Calculated properties

According to r²SCAN, Ca5InAl5 (P-6m2) has a calculated energy gap of 0.00 eV. According to DFT-LDA, SrPtCuZn (R3m) (remark: doubtful: it includes the strain energy of another functional's geometry) has a heat of formation of -0.45 eV atom⁻¹. According to PBEsol+DMFT, HfTi3N2 (Amm2) has a largest paramagnetic-state d-shell local moment at long times of 0.082 μ_B, a highest instantaneous on-site magnetic moment of the d electrons of 1.551 μ_B and a quasiparticle mass enhancement of 1.154. At the r²SCAN level, Au2Ag8InSb (C2/m) (at a pressure of 2.5 GPa) shows a maximum first-shell Au–neighbour separation r_max of 3.009 Å and a volumetric strain of -2.337 %.